DFT results

Within DFT-PBE, orthorhombic TiMnO4 (Pmn21) (remark: not the ground state) is found to have a total magnetization of 3.0 μB per formula unit.
Within DFT-r2SCAN, tetragonal Ca2PtN2 (I4/mmm) is found to have a total magnetization of 0.00 μB per formula unit.
cubic Co3NiSi8 (Pm-3m) was studied in DFT-r2SCAN, where its total magnetization equals 0.00 μB per formula unit.
La3Si2O (C2/c) was studied in DFT-r2SCAN, where its total magnetization equals 0.00 μB per formula unit.